Task: estimate the r2SCAN meta-GGA result for Ti5MoSi2 [P-4m2, No. 115] (remark: doubtful).
Answer: phonon-induced electrical resistivity parallel to the basal plane at 300 K 112.2 micro-ohm cm, c-axis resistivity due to electron-phonon scattering at 300 K 177.2 micro-ohm cm, λ_ep 1.212 and electron mean free path (EMFP) at 300 K 0.935 nm

Q: What does GGA-PBEsol give for Zr2O [P-3m1]?
A: The phonon-induced electrical resistivity parallel to the basal plane at 300 K is 42.23 micro-ohm cm, the c-axis resistivity due to electron-phonon scattering at 300 K is 17.17 micro-ohm cm, the λ_ep is 0.424 and the electron mean free path (EMFP) at 300 K is 6.506 nm.